Calculated properties

formula  symmetry  method  cell volume [Å³]  number of atoms in the cell  volume per atom [Å³]
Y3O3ICl2  C2/m  r2SCAN+rVV10  752.4  36  20.90